Computed values

At the r²SCAN+U level, Ca₂FeIrO₆ double perovskite shows an electron effective mass for density of states calculations of 6.7 m_e, an electron effective density of states (Nc) at 300 K of 4.3e+20 cm⁻³, an E(next same-spin CB) − E(lowest CB) of 0.00 eV, a mh* of 3.6 m_e, a density-of-states mass md* for holes of 5.4 m_e and an effective density of states in the valence band at 300 K of 3.2e+20 cm⁻³. According to r²SCAN+rVV10, Ag₂BiCl₅ in No. 15 has a me* of 0.90 m_e. According to r²SCAN+DMFT at 600 K with a fixed double counting, Nb₆Mn₆BeSi₃As₂ in No. 143 (double counting: fixed, bands: r2scan, kelvin: 600) has a minimum of the magnetic-ion character at the VBM and at the CBM (DMFT, 0 if gapless or if the gap is set by a wide band) of 0.00 %. At the DFT (PBEsol) level, Fe₂Pt in No. 12 (at p = 3 GPa) shows a magnetic moment of 1.9 μ_B/atom. According to DFT (r2SCAN), Cu2AuGa2 in C2/m has a spectral reflectance R(λ) at 450 nm of 64 %, a spectral reflectance R(λ) at 550 nm of 69 %, a spectral reflectance R(λ) at 633 nm of 72 % and a spectral reflectance R(λ) at 650 nm of 72 %. According to PBE0, Tm₂ZnS₄ in No. 62 (remark: 4f levels left out) has a calculated band gap of 4.1 eV. As measured, it has a band gap of 3.6 eV (olivine type). At the r²SCAN with the coupling to phonons level, Tc₄C in No. 166 (spin-orbit: if heavy) shows a γ (r2SCAN, with SOC correction if any) of 12.25 mJ/(mol K²). At the DFT (r2SCAN) level, Ru₅CuSi₄ in No. 123 shows a wavelength of the reflectance dip of 450 nm and a reflectance at the dip of 41 %. According to optB86b-vdW, NbMoSeTe₃ in No. 156 ((0001) in-plane biaxial strain of +3%, no out-of-plane cell relaxation) has a calculated band gap of 0.0 eV. At the r²SCAN+rVV10 level, PtBr in No. 166 shows an exfoliation energy (E_exf) of 19.1 meV Å⁻², an E_exf per atom of 56 meV/atom and a monolayer E_vac − E_VBM of 5.73 eV. At the DFT (r2SCAN) level, CuMg₁₄AlO₁₆ in No. 123 shows a principal EFG component Vzz at the Cu site of -4.87 ×10²¹ V/m², a copper electric field gradient (EFG) asymmetry parameter of 0.00, an abs(CQ) for Cu of 25.9 MHz, a highest ν_NQR(Cu) of 12.9 MHz, a principal EFG component Vzz at the Al site of 3.04 ×10²¹ V/m² and an aluminum electric field gradient (EFG) asymmetry parameter of 0.00. At the r²SCAN+rVV10 level, CuGaTeSe in No. 24 (300 K) shows a wavenumber below which modes carry 50% of the heat in a polycrystal with 100 nm grains of 47 1/cm and a wavenumber below which modes carry 90% of the heat in a polycrystal with 100 nm grains of 95 1/cm.